Q: What does DFT-PBE give for Li4GeS2O2 (Cmcm)?
A: The unit cell volume is 514.8 Å³ and the number of atoms in the cell is 36.

Q: What does DFT-r2SCAN give for rhodium gallium germanide (Rh4Ga3Ge) (Im-3m)?
A: The conventional cell volume is 219.5 Å³ and the number of formula units Z is 2.

Task: estimate the r2SCAN+D3(BJ) result for Al2B3As3Sb2 (Imm2).
Answer: cell volume 378.3 Å³, number of formula units Z 2 and volume per atom 18.92 Å³

Q: What does DFT-r2SCAN give for calcium magnesium copper antimonide (Ca3Mg2Cu2Sb4) (P-3m1)?
A: The volume of the unit cell is 280.3 Å³, the number of atoms in the cell is 11 and the volume per atom is 25.48 Å³.

Q: What does MACE-MPA-0 (machine-learned potential) give for Ta2Mo2CN3 (C2/m) (remark: doubtful: it relaxed to a cell whose proportions differ from the given one's by over 8%)?
A: The volume of the unit cell (Z = 2) is 171.9 Å³.

Task: estimate the rVV10 result for vanadium zinc aluminum nitride (V4ZnAlN2) (P-6m2).
Answer: unit cell volume 94.98 Å³, number of atoms in the cell 8 and volume per atom 11.87 Å³

Task: estimate the PET-OMat-S (machine-learned potential) result for intermetallic Ni2RhAl4 (R-3m).
Answer: unit cell volume (hexagonal axes) 289.2 Å³ and number of formula units Z 3

Q: What does r2SCAN+rVV10 give for lithium beryllium antimonide (LiBeSb) (P63mc)?
A: The unit cell volume is 100.7 Å³ and the number of atoms in the cell is 6.

Q: What does DFT-PBE give for niobium molybdenum nitride (NbMoN2) (P3m1)?
A: The unit cell volume is 50.73 Å³ and the number of formula units Z is 1.

Q: What does GFN1-xTB (tight binding) give for niobium tungsten molybdenum sulfide (NbW2MoS8) (P3m1) (remark: doubtful: it relaxed to a cell whose proportions differ from the given one's by over 8%)?
A: The unit-cell volume (12 atoms) is 204.0 Å³ and the volume per atom is 17.00 Å³.

Q: What does DFT-PBEsol give for intermetallic Al3NiRu (P3m1)?
A: The cell volume (Z = 1) is 72.39 Å³.

Q: What does vdW-DF2 give for In3Bi2SbS6 (Cm)?
A: The unit cell volume is 735.5 Å³ and the number of atoms in the cell is 24.

Task: estimate the DFT-r2SCAN result for Zn2SSe (P3m1).
Answer: volume of the conventional unit cell 84.57 Å³ and number of formula units Z 1

Task: estimate the DFT-PBE result for intermetallic LaAu (Fm-3m).
Answer: unit-cell volume 244.3 Å³ and number of atoms in the cell 8

Task: estimate the DFT-HSE06 result for SrGeSn2O6 (Imm2).
Answer: cell volume (Z = 2) 266.7 Å³ and volume per atom 13.33 Å³

Task: estimate the r2SCAN+rVV10 result for MgInO(PO4) (P-1).
Answer: unit cell volume 363.5 Å³, number of formula units Z 4 and volume per atom 11.36 Å³

Task: estimate the GFN1-xTB (tight binding) result for 2H-WS2 (remark: doubtful: it relaxed to a cell whose proportions differ from the given one's by over 8%).
Answer: cell volume V (Z = 2) 102.5 Å³

Q: What does r2SCAN+rVV10 give for Ba4Hf3O8(O2)2 (C2/c)?
A: The unit cell volume (76 atoms) is 1132 Å³.

Q: What does r2SCAN+U+rVV10 give for Pb2NiF6 (P-3)?
A: The volume of the unit cell (9 atoms) is 119.0 Å³.

Q: What does DFT-r2SCAN give for K2Hg(SeO3)2 (R-3m)?
A: The volume of the unit cell (hexagonal axes, Z = 3) is 545.5 Å³.

Task: estimate the PET-MAD-S 1.6 (machine-learned potential) result for niobium nitride (NbN) (P63mc).
Answer: volume of the conventional unit cell 52.32 Å³ and number of atoms in the cell 4

Q: What does rev-vdW-DF2 give for magnesium lead oxide (MgPbO2) (P4mm)?
A: The unit cell volume (Z = 1) is 70.13 Å³.

Q: What does DFT-r2SCAN give for lithium aluminum tantalum oxide (LiAl2TaO6) (Pnnm)?
A: The volume of the unit cell is 195.6 Å³, the number of formula units Z is 2 and the volume per atom is 9.778 Å³.

Q: What does WC give for diamond (C)?
A: The unit cell volume is 45.94 Å³, the number of atoms in the cell is 8 and the volume per atom is 5.742 Å³.